compound  symmetry  method  remark  result
orthorhombic Hf2MoN3 (hafnium molybdenum nitride)  Immm  DFT-HSE06  -  unit-cell volume 132.8 Å³; number of formula units Z 2
Pd2Pt13  P-1  EAM (force field)  -  volume of the conventional unit cell 224.7 Å³; number of formula units Z 1
LaTaO4  I-4m2  PET-MAD-S 1.6 (machine-learned potential)  -  cell volume (12 atoms) 193.9 Å³
hexagonal ordered W0.75Mo0.25S2  P-6m2  GFN1-xTB (tight binding)  doubtful: it relaxed to a cell whose proportions differ from the given one's by over 8%  volume of the conventional unit cell 205.7 Å³; number of atoms in the cell 12; volume per atom 17.14 Å³